- Sc6Pd5Zn [Cmmm]: r2SCAN reflectance at a wavelength of 450 nm 23 %, reflectance at a wavelength of 550 nm 41 %, reflectance at a wavelength of 633 nm 56 %, reflectance at a wavelength of 650 nm 59 %